Simulation summary

[HSE06 hybrid DFT] Na2MgIrO4 (space group P2/m): maximum magnitude of the atomic-sphere moment μ(Ir) = 0.52 μB
[r²SCAN+U] Ba4MnO8Ru (space group Cmmm, no. 65): single-crystal elastic constant C11 = 196 GPa, single-crystal elastic constant C12 = 64.8 GPa, single-crystal elastic constant C13 = 59.1 GPa, single-crystal elastic constant C22 = 189 GPa, single-crystal elastic constant C23 = 64.0 GPa, single-crystal elastic constant C33 = 197 GPa
[r2SCAN meta-GGA] AgAl2LaPt (space group P4/nmm, no. 129): unscreened free-carrier plasma energy ħω_p = 4.42 eV, minimum unscreened plasma energy over polarizations = 2.87 eV, position of the lowest plasmon resonance = 12.86 eV, LSPR quality factor −ε′/ε″ (λ = 633 nm) = 0.50, fraction of incident sunlight absorbed by an opaque specimen = 36 %, daylight transmittance of a 10 nm film = 34 %
[r2SCAN meta-GGA] (013) Al2BaInMg surface (space group Imm2, no. 44), terminated by half a layer of Mg, with Al beneath: avg. surface energy γ_s = 0.79 J/m^2, isotropic part of the mean tensile surface stress = 0.8 N/m
[r²SCAN+rVV10] AlAs2Y (space group P3m1, no. 156): calculated minimum direct band gap = 1.29 eV
[r2SCAN meta-GGA] BaBi2F8 (space group C2/m, no. 12) (remark: elastically unstable): single-crystal elastic constant C11 = 154 GPa, single-crystal elastic constant C12 = 48.4 GPa, single-crystal elastic constant C13 = 38.8 GPa, single-crystal elastic constant C22 = 149 GPa, single-crystal elastic constant C23 = 52.2 GPa, single-crystal elastic constant C33 = 128 GPa
[r²SCAN+rVV10] Na8Sb4Sn (space group Fd-3m, no. 227): electric field gradient (EFG) V_zz at tin nuclei = 0.00 ×10²¹ V/m², electric field gradient (EFG) V_zz at antimony nuclei = 33.0 ×10²¹ V/m², EFG asymmetry parameter η at the Sb site = 0.00, magnitude of e²qQ/h at the Sb site = 433 MHz, highest Sb NQR frequency = 130 MHz
[r2SCAN meta-GGA] IrRu4Sc5 (space group P4/mmm, no. 123): perceptual lightness L* = 69, CIE a* = -6, yellowness (b*) = 0.00, C* (CIELAB color) = 6
[r²SCAN+U] Sr3FeSbO7 (space group I4mm): Fe 3d PDOS per atom integrated over occupied states = 5.7, centroid of the occupied Fe 3d PDOS (E_VBM = 0) = -5.51 eV, Sb 5s PDOS per atom integrated over occupied states = 0.6, centroid of the occupied Sb 5s PDOS (E_VBM = 0) = -9.52 eV, Sb 5p PDOS per atom integrated over occupied states = 1.0, centroid of the occupied Sb 5p PDOS (E_VBM = 0) = -6.36 eV
[r²SCAN+rVV10 with HSE06 band edges] SiS2-type BeCl2, S atom occupying a Cl lattice site (S(Cl)): zero-phonon line for electron capture in charge state 0 = 4.29 eV, reorganisation energy λ for electron capture by a centre of charge 0 = 0.66 eV, avg. phonon energy (e⁻ capture at q = 0) = 69 meV, lower limit of the Huang-Rhys parameter for electron capture at q = 0 = 9.6, configuration-coordinate crossing-point barrier for electron capture by the 0 charge state = 4.98 eV, emission peak energy for radiative electron capture in charge state 0 = 3.63 eV
[r2SCAN meta-GGA] F8Mg2SrZn (space group Cmmm, no. 65): electric field gradient (EFG) V_zz at strontium nuclei = 6.15 ×10²¹ V/m², EFG asymmetry parameter η at the Sr site = 0.35, magnitude of e²qQ/h at the Sr site = 45.3 MHz, highest Sr NQR frequency = 7.48 MHz, electric field gradient (EFG) V_zz at magnesium nuclei = 1.39 ×10²¹ V/m², EFG asymmetry parameter η at the Mg site = 0.73
[r2SCAN meta-GGA] BaGe2Mn2 (space group I4/mmm, no. 139): single-crystal elastic constant C11 = 131 GPa, single-crystal elastic constant C12 = 15.9 GPa, single-crystal elastic constant C13 = 34.2 GPa, single-crystal elastic constant C33 = 89.3 GPa, single-crystal elastic constant C44 = 54.4 GPa, single-crystal elastic constant C66 = 40.1 GPa
[r2SCAN meta-GGA] (001) AlCu3 surface (space group C2/m, no. 12): surface energy per unit area = 1.64 J/m^2
[SevenNet-l3i5 (machine-learned potential)] ErIrSi3 (space group I4mm), -0.8% uniaxial strain along [001]: strain energy = 0.252 meV/atom, uniaxial stress (+ tensile, − compressive) = -0.617 GPa
[vdW-DF-cx] RhPdCuAl (space group F-43m): average volume per atom = 13.2 Å³/atom
[r2SCAN meta-GGA] Co2IrRh9 (space group P4/mmm, no. 123): Co 3d partial density of states at the Fermi level per eV per Co atom = 0.85, Rh 4d partial density of states at the Fermi level per eV per Rh atom = 0.89, Ir 5d partial density of states at the Fermi level per eV per Ir atom = 1.07
[HSE06 hybrid DFT] Cd3Hg2MgS6 (space group P3m1, no. 156), uniaxially strained by -0.8% along [11-20]: lattice constant a = 4.158 Å, c-axis lattice parameter = 20.26 Å, mass per unit volume = 5.259 g cm⁻³, mean nearest-neighbour distance = 2.525 Å, distance from magnesium to the closest atom in its first coordination shell = 2.454 Å, maximum first-shell bond length around magnesium = 2.498 Å
[r²SCAN+U shifted to the HSE06 gap] Ca3Mn2WO9 (space group P21/c): calculated E_onset − E_g = 0.55 eV, direct absorption onset at α = 10 μm⁻¹ = 1.84 eV, α_dir(589 nm) = 13 per μm, photovoltaic efficiency limit of a 0.5 μm film from direct optical transitions = 17.3 %
[r2SCAN meta-GGA] Ge2Sn2Zr5 (space group Cmce, no. 64): unscreened free-carrier plasma energy ħω_p = 2.63 eV, minimum unscreened plasma energy over polarizations = 2.04 eV, position of the lowest plasmon resonance = 16.62 eV, fraction of incident sunlight absorbed by an opaque specimen = 49 %, daylight transmittance of a 10 nm film = 29 %, width of the hyperbolic region = 0.00 eV
[HSE06 hybrid DFT] AuCuMgY (space group F-43m, no. 216) (remark: doubtful: it includes the strain energy of another functional's geometry): E_form = -0.51 eV per atom
[r²SCAN with HSE06 band edges] Ca5Ge3O11 (space group P-1, no. 2), Li atom occupying a Ca lattice site (Li(Ca)), Wyckoff site 2i, x = 0.07, y = 0.45, z = 0.75: zero-phonon line for electron capture in charge state 0 = 3.75 eV, reorganisation energy λ for electron capture by a centre of charge 0 = 1.30 eV, avg. phonon energy (e⁻ capture at q = 0) = 53 meV, lower limit of the Huang-Rhys parameter for electron capture at q = 0 = 24.4, configuration-coordinate crossing-point barrier for electron capture by the 0 charge state = 1.16 eV, emission peak energy for radiative electron capture in charge state 0 = 2.45 eV
[r2SCAN meta-GGA] B4CrMg (space group I-4m2, no. 119): Cr 3d partial density of states at the Fermi level per eV per Cr atom = 0.85, B 2p partial density of states at the Fermi level per eV per B atom = 0.097
[r2SCAN meta-GGA] AlY3 (space group Pm-3m, no. 221): imaginary part of the interband dielectric function at 3 eV = 8.6, imaginary part of the interband dielectric function at 5 eV = 7.0
[GGA-PBEsol] NbRu3 (space group I4/mmm), on the lattice of NbAl3: DOS within ~0.2 eV of E_F = 1.281 states/eV per atom, mean carrier speed at the Fermi energy = 3.749 10⁵ m/s, ħω_p (directional average) = 6.414 eV, Drude plasma frequency for light polarized in the basal plane = 5.988 eV, Drude plasma energy ħω_p along the c axis = 7.190 eV, directionally averaged resistivity–mean free path product = 5.513 10⁻¹⁶ Ω m²